Computed values

With PBEsol, harmonic, we obtain for Sr4SbAsO (I4mm) an upper edge of the PBEsol phonon spectrum of 411 1/cm, a PBEsol minimum phonon frequency ω_min (negative if imaginary, otherwise set to 0) of 0 1/cm, a lowest q = 0 optical phonon frequency ω calculated with PBEsol (imaginary frequencies given as negative) of 70 1/cm, a constant-volume heat capacity at 298 K (PBEsol, harmonic approximation) of 166.6 J/(mol K), a mean vibration frequency ⟨ω⟩ of strontium atoms with the PBEsol functional of 110 1/cm and a DFT-PBEsol per-axis ⟨u²⟩^(1/2) of Sr at T = 298 K of 0.114 Å.
With PBEsol, harmonic, we obtain for cubic Cs2LiYBr6 (Fm-3m, cubic) an upper edge of the PBEsol phonon spectrum of 244 1/cm, a PBEsol minimum phonon frequency ω_min (negative if imaginary, otherwise set to 0) of 0 1/cm, a softest optical mode frequency at q = 0 in GGA-PBEsol (negative if unstable) of 15 1/cm, a constant-volume heat capacity at 298 K (PBEsol, harmonic approximation) of 243 J/(mol K) and an octahedral tilt frequency ω_tilt (PBEsol, negative if imaginary) of 15 1/cm.